First-principles data

- trigonal HfMnAs2 [P3m1]: r2SCAN meta-GGA cell volume 87.88 Å³, number of formula units Z 1, volume per atom 21.97 Å³
- orthorhombic potassium metagallate [Pna21]: GGA-PBEsol volume of the unit cell 244.0 Å³, number of atoms in the cell 16
- La3RuPt2In3 [P-6]: r2SCAN meta-GGA cell volume V 212.8 Å³, number of formula units Z 1
- cubic potassium trifluorostannate(II) [Pm-3m]: GGA-PBEsol unit cell volume (Z = 1) 100.7 Å³
- rhombohedral Ba2Rh2Zn [R-3m]: r2SCAN meta-GGA unit-cell volume (hexagonal axes, 15 atoms) 497.8 Å³
- ideal beta-cristobalite germanium dioxide: GGA-PBE volume of the conventional unit cell 526.9 Å³, number of atoms in the cell 24
- Zr6C5O [C2/m]: HISS cell volume 304.6 Å³, number of atoms in the cell 24
- monoclinic Sr2SnS4 [P21/m]: PET-MAD-S 1.6 (machine-learned potential) conventional cell volume 378.6 Å³, number of formula units Z 2, volume per atom 27.05 Å³
- tetragonal Mg4SiGe [P4/mmm]: optB88-vdW cell volume V (6 atoms) 131.5 Å³
- antifluorite Li2Te [Fm-3m]: PET-OMATPES (a learned potential that was trained on r2SCAN), at its own relaxed structure and not DFT's volume of the unit cell (Z = 4) 274.8 Å³, volume per atom 22.90 Å³
- hexagonal Li7BeB [P-6m2]: r2SCAN meta-GGA volume of the conventional unit cell (9 atoms) 160.7 Å³, volume per atom 17.85 Å³
- trigonal PbB2O3F2 [P31m]: GGA-PBEsol conventional cell volume 83.92 Å³, number of atoms in the cell 8
- trigonal MgCd5S4Te2 [P3m1]: HSE06 hybrid DFT cell volume 338.6 Å³, number of atoms in the cell 12
- trigonal Pb5HgS3Te3 [P3m1]: DFT-LDA unit-cell volume 429.1 Å³, number of atoms in the cell 12
- tetragonal Ca2ZnGa3Al4 [P-4m2]: r2SCAN meta-GGA unit cell volume (Z = 1) 197.1 Å³, volume per atom 19.71 Å³
- orthorhombic Cu2ZnSiTe4 [Aem2]: MACE-MPA-0 (machine-learned potential) cell volume V (32 atoms) 895.3 Å³, volume per atom 27.98 Å³